Calculations on Cu3Sb2 (Ibam, #72) with r2SCAN yield an interband ε2 (3 eV) of 14 and an interband ε2 (5 eV) of 6.1.

Calculations on hexagonal hafnium diboride with r2SCAN yield an interband ε2 (0.5 eV) of 16, an interband ε2 (0.75 eV) of 20, an interband ε2 (1 eV) of 24, an interband ε2 (1.25 eV) of 26, an interband ε2 (1.5 eV) of 26 and an interband ε2 (2 eV) of 22.

With r2SCAN, we obtain for AgIn2Al (R3m, #160) an interband ε2 (3 eV) of 7.7 and an interband ε2 (5 eV) of 1.5.

Calculations on SmRu2 (P63/mmc) with r2SCAN yield an interband ε2 (0.5 eV) of 84, an interband ε2 (0.75 eV) of 71, an interband ε2 (1 eV) of 57, an interband ε2 (1.25 eV) of 46, an interband ε2 (1.5 eV) of 43 and an interband ε2 (2 eV) of 37.

With r2SCAN, we obtain for SrPt5Ga3 (Cmcm, #63) an interband ε2 (0.5 eV) of 74, an interband ε2 (0.75 eV) of 58, an interband ε2 (1 eV) of 46, an interband ε2 (1.25 eV) of 27, an interband ε2 (1.5 eV) of 20 and an interband ε2 (2 eV) of 18.

With r2SCAN, we obtain for AgCu5S4 (Pmmn, #59) an interband ε2 (3 eV) of 4.9 and an interband ε2 (5 eV) of 5.8.

Calculations on DyNiGe (Pnma) with r2SCAN yield an interband ε2 (3 eV) of 12 and an interband ε2 (5 eV) of 9.2.

With r2SCAN, we obtain for HfNiBC (P4/nmm, #129) an interband ε2 (3 eV) of 11 and an interband ε2 (5 eV) of 9.1.